Simulation summary

NaSbTe2 (P1), P1 order with 58% unlike pairs by HSE06 hybrid DFT → formation energy -0.49 eV per atom
rhombohedral YZnAsO (R-3m, no. 166) by r2SCAN meta-GGA → formation energy -2.04 eV per atom
tetragonal Ag₂NiAl₃ (P4/mmm, no. 123) by r2SCAN+rVV10 → formation energy -0.22 eV per atom
Ba3EuTa2O9 (P-3m1) by r2SCAN meta-GGA → formation energy -3.28 eV per atom
TiP-type HfP (P6₃/mmc, no. 194) by r2SCAN meta-GGA → formation energy -1.44 eV per atom
La₃Al₅O₁₂ garnet by HSE06 hybrid DFT → formation energy -3.31 eV per atom
trigonal SnBi₄S₇ (P-3m1, no. 164) by vdW-DF-cx → formation energy -0.62 eV per atom
AsTeS2 (P1) by r2SCAN+rVV10 → formation energy -0.04 eV per atom